- lead telluride (P6₃/mmc, #194), (112̄0) in-plane biaxial strain of -2.4%: revTPSS strain energy per atom 6.497 meV atom⁻¹, half-trace of the in-plane stress tensor (compression negative) -1.030 GPa